DFT results

- Mg2CuGaSe4 (#40): r2SCAN meta-GGA energy relative to the I-42m order 24.32 meV/atom
- ZnIn2SnSb4 (#38): r2SCAN meta-GGA energy relative to the I-42m order 13.54 meV/atom